Computed values

trigonal MgYAu2Zn2 [P-3m1, no. 164] by r²SCAN+D3(BJ) → unit cell volume 111.2 Å³, number of atoms in the cell 6